TmCu₂Si₂ (space group I4/mmm, tetragonal)
functional: DFT (r2SCAN)
elastic stiffness constant C11: 226 GPa
elastic stiffness constant C12: 63.8 GPa
elastic stiffness constant C13: 89.3 GPa
elastic stiffness constant C33: 229 GPa
elastic stiffness constant C44: 96.0 GPa
elastic stiffness constant C66: 68.0 GPa